Compound & Space group & Case & Functional & Remark & Result \\
\hline
Sr2MgMoO6 & P21/c & at 600 K & DFT (r2SCAN) & - & lattice thermal conductivity (kL) 1.7 W/(m·K); isotopically pure lattice thermal conductivity 1.7 W/(m·K); lattice thermal conductivity of a polycrystal with 100 nm grains 1.6 W/(m·K); lattice thermal diffusivity (D_lat) 0.54 mm²/s; volumetric heat capacity at constant volume 3.14 MJ/(m³ K); specific-heat-weighted anharmonic phonon linewidth in percent of frequency 7.2 \\
antiferroelectric lead magnesium tungstate & - & absolute temperature 300 K & DFT (r2SCAN) & - & lattice thermal conductivity (kL) 1.2 W/(m·K); isotopically pure lattice thermal conductivity 1.2 W/(m·K); lattice thermal conductivity of a polycrystal with 100 nm grains 1.1 W/(m·K); lattice thermal diffusivity (D_lat) 0.48 mm²/s; volumetric heat capacity at constant volume 2.57 MJ/(m³ K); specific-heat-weighted anharmonic phonon linewidth in percent of frequency 6.3 \\
quartz-type BAsO4 & P3121 & at 300 K & DFT (r2SCAN) & - & a-axis lattice thermal conductivity 8.7 W/(m·K); κL,b 8.7 W/(m·K); c-axis phonon thermal conductivity kph 17 W/(m·K) \\
SnCrSe3 & P2_1/m, No. 11 & absolute temperature 300 K & r2SCAN+rVV10 & metallic, and in good metals electrons carry most of the heat; the lattice part leaves out scattering by electrons, so may be too high & a-axis lattice thermal conductivity 4.3 W/(m·K); κL,b 6.2 W/(m·K); c-axis phonon thermal conductivity kph 1.0 W/(m·K) \\
δ-gallium selenide & - & absolute temperature 600 K & r2SCAN+rVV10 & - & a-axis lattice thermal conductivity 11 W/(m·K); κL,b 11 W/(m·K); c-axis phonon thermal conductivity kph 0.64 W/(m·K) \\
ErBa2SbO6 & Fm-3m, No. 225 & absolute temperature 300 K & DFT (r2SCAN) & - & lattice thermal conductivity (kL) 5.4 W/(m·K); isotopically pure lattice thermal conductivity 5.5 W/(m·K); lattice thermal conductivity of a polycrystal with 100 nm grains 4.2 W/(m·K); lattice thermal diffusivity (D_lat) 2.4 mm²/s; volumetric heat capacity at constant volume 2.30 MJ/(m³ K); specific-heat-weighted anharmonic phonon linewidth in percent of frequency 2.0 \\
RuSrO4 & I4_1/amd, No. 141 & absolute temperature 300 K & DFT (r2SCAN) & - & a-axis lattice thermal conductivity 2.5 W/(m·K); κL,b 2.5 W/(m·K); c-axis phonon thermal conductivity kph 3.8 W/(m·K) \\
Sr2BN2F & Pnma & at 300 K & DFT (r2SCAN) & - & lattice thermal conductivity (kL) 3.0 W/(m·K); isotopically pure lattice thermal conductivity 3.0 W/(m·K); lattice thermal conductivity of a polycrystal with 100 nm grains 2.3 W/(m·K); lattice thermal diffusivity (D_lat) 1.5 mm²/s; volumetric heat capacity at constant volume 1.97 MJ/(m³ K); specific-heat-weighted anharmonic phonon linewidth in percent of frequency 2.5 \\
BeMgSi2As4 & I-4, No. 82 & absolute temperature 300 K & DFT (r2SCAN) & - & a-axis lattice thermal conductivity 31 W/(m·K); κL,b 31 W/(m·K); c-axis phonon thermal conductivity kph 30 W/(m·K) \\
Sr4Te3Se & P2/c, No. 13 & absolute temperature 600 K & r2SCAN+rVV10 & - & lattice thermal conductivity (kL) 2.7 W/(m·K); isotopically pure lattice thermal conductivity 2.7 W/(m·K); lattice thermal conductivity of a polycrystal with 100 nm grains 2.1 W/(m·K); lattice thermal diffusivity (D_lat) 2.3 mm²/s; volumetric heat capacity at constant volume 1.17 MJ/(m³ K); specific-heat-weighted anharmonic phonon linewidth in percent of frequency 2.8 \\
LaSiO3F & P-62c, No. 190 & absolute temperature 300 K & DFT (r2SCAN) & - & a-axis lattice thermal conductivity 2.1 W/(m·K); κL,b 2.1 W/(m·K); c-axis phonon thermal conductivity kph 1.9 W/(m·K) \\
bismuth diselenide & C2/m, No. 12 & absolute temperature 300 K & r2SCAN+rVV10 & - & a-axis lattice thermal conductivity 1.1 W/(m·K); κL,b 2.0 W/(m·K); c-axis phonon thermal conductivity kph 0.80 W/(m·K) \\
alpha-Zr2N2S & - & absolute temperature 300 K & DFT (r2SCAN) & - & lattice thermal conductivity (kL) 16 W/(m·K); isotopically pure lattice thermal conductivity 17 W/(m·K); lattice thermal conductivity of a polycrystal with 100 nm grains 11 W/(m·K); lattice thermal diffusivity (D_lat) 7.2 mm²/s; volumetric heat capacity at constant volume 2.22 MJ/(m³ K); specific-heat-weighted anharmonic phonon linewidth in percent of frequency 0.93 \\
Ruddlesden-Popper Ti3Ca4O10 & - & absolute temperature 300 K & DFT (r2SCAN) & - & a-axis lattice thermal conductivity 2.6 W/(m·K); κL,b 2.8 W/(m·K); c-axis phonon thermal conductivity kph 2.3 W/(m·K) \\
indium(III) selenide & Imm2, No. 44 & absolute temperature 600 K & r2SCAN+rVV10 & - & a-axis lattice thermal conductivity 1.7 W/(m·K); κL,b 0.79 W/(m·K); c-axis phonon thermal conductivity kph 0.76 W/(m·K) \\
Fe2Sr3O5 & Immm, No. 71 & absolute temperature 300 K & r2SCAN+U & - & lattice thermal conductivity (kL) 5.5 W/(m·K); isotopically pure lattice thermal conductivity 5.5 W/(m·K); lattice thermal conductivity of a polycrystal with 100 nm grains 3.9 W/(m·K); lattice thermal diffusivity (D_lat) 2.2 mm²/s; volumetric heat capacity at constant volume 2.45 MJ/(m³ K); specific-heat-weighted anharmonic phonon linewidth in percent of frequency 3.0 \\